First-principles data

monoclinic scandium nitride (Sc3N2) (C2/m) by r²SCAN+rVV10 => unit cell volume 140.4 Å³, number of formula units Z 2
KSrTi2O6 (P4/mmm) by DFT-r2SCAN => unit-cell volume 120.1 Å³, number of atoms in the cell 10, volume per atom 12.01 Å³
tetragonal strontium zinc germanide (SrZn4Ge3) (P4/mmm) by PBEsol+D3(BJ) => cell volume V 145.0 Å³, number of formula units Z 1
tetragonal silver mercury scandium selenide (AgHg2ScSe4) (I-42m) by DFT-r2SCAN => conventional cell volume 456.8 Å³, number of atoms in the cell 16
tetragonal F5PbTl3Xe (P4/nmm) by r²SCAN+rVV10 => unit cell volume (20 atoms) 481.4 Å³, volume per atom 24.07 Å³
hexagonal lanthanum carbide (LaC8) (P6/mmm) by optB86b-vdW => conventional cell volume 101.7 Å³, number of formula units Z 1
orthorhombic AlGa4InLa2Pd2 (Pmm2) by r²SCAN+rVV10+SOC => unit-cell volume 205.5 Å³, number of formula units Z 1, volume per atom 20.55 Å³
hexagonal intermetallic LaNi2Ir3 (P6/mmm) by DFT-r2SCAN => unit-cell volume (6 atoms) 97.20 Å³
GeSiO4 (P21/c) by DFT-r2SCAN => unit cell volume (12 atoms) 102.5 Å³
tetragonal GeSbScTe4 (I-4m2) by PET-OMat-S (machine-learned potential) => cell volume (Z = 2) 440.8 Å³, volume per atom 31.48 Å³
GaAlSb2 (Pmc21) by MACE-MPA-0 (machine-learned potential) => volume of the unit cell (8 atoms) 238.4 Å³
trigonal GeMg4O8Si (P3m1) by rigid-ion Morse (force field) => cell volume 155.3 Å³, number of atoms in the cell 14, volume per atom 11.10 Å³
tetragonal thallium silver cadmium sulfide (TlAgCd2S4) (I-4) by r²SCAN+rVV10 => unit cell volume (Z = 2) 402.2 Å³, volume per atom 25.14 Å³
CsTcCl6 (R-3m) by DFT-r2SCAN => unit-cell volume (hexagonal axes) 713.3 Å³, number of atoms in the cell 24
orthorhombic thulium iron oxide (TmFeO3) (Pnma) by revPBE+D3 => volume of the conventional unit cell (20 atoms) 219.6 Å³
monoclinic gallium aluminum telluride (GaAl2Te3) (C2/m) by rev-vdW-DF2 => unit-cell volume 745.9 Å³, number of atoms in the cell 24